{"formula": "PdCu2", "sg": "I4/mmm", "xc": "r2SCAN", "magnetic moment per formula unit [μB]": 0.00}